DFT results

| Compound | Space group | Functional | Lowest optical phonon frequency at Γ (imaginary shown as negative) [cm⁻¹] |
|---|---|---|---|
| BaInN | P4/nmm | HSE06 | 58.26 |